Task: estimate the PBEsol result for D024 ZrPd3.
Answer: cell volume V 250.3 Å³, number of atoms in the cell 16 and volume per atom 15.64 Å³

Task: estimate the MACE-MPA-0 (machine-learned potential) result for PrSn2 (space group Cmmm) (remark: doubtful: it relaxed to a cell whose proportions differ from the given one's by over 8%).
Answer: cell volume (12 atoms) 337.6 Å³ and volume per atom 28.13 Å³

Q: What does PBEsol give for Hf2NbCN2 (space group I4mm)?
A: The conventional cell volume (Z = 2) is 136.4 Å³ and the volume per atom is 11.37 Å³.

Task: estimate the rev-vdW-DF2 result for carbon disulfide (CS2) (space group R-3c).
Answer: unit cell volume (hexagonal axes, Z = 24) 1841 Å³